DFT results

PET-OMAD-S (machine-learned potential) predicts that monoclinic NbTaTi₂C₄ in Cm has a cell volume of 167.1 Å³, a number of formula units Z of 2 and a volume per atom of 10.44 Å³.